According to r²SCAN+rVV10, GaIn4N5 in I-4m2 has a volume of the unit cell of 291.3 Å³, a number of formula units Z of 2 and a volume per atom of 14.56 Å³.
According to r2SCAN meta-GGA, Ta2AuC in P63/mmc has a cell volume V of 117.8 Å³ and a number of atoms in the cell of 8.
According to DFT (PBE), cubic CaLaNi2S6 in Fm-3m has a unit cell volume (40 atoms) of 756.7 Å³.
According to r2SCAN meta-GGA, NaMo3Te3 in P63/m has a cell volume V (Z = 2) of 351.7 Å³ and a volume per atom of 25.12 Å³.
According to DFT (PBEsol), Cd6S2Te3Se in P1 has a volume of the conventional unit cell of 356.2 Å³ and a number of formula units Z of 1.
At the DFT (PBE) level, rutile F2Pd shows a volume of the unit cell of 84.72 Å³, a number of atoms in the cell of 6 and a volume per atom of 14.12 Å³.
According to r2SCAN meta-GGA, monoclinic Cd4SSe2Te in Pm has a cell volume V (8 atoms) of 235.6 Å³.
According to r2SCAN meta-GGA, tetragonal AlCo2V in P4/mmm has a cell volume V (Z = 4) of 187.4 Å³ and a volume per atom of 11.71 Å³.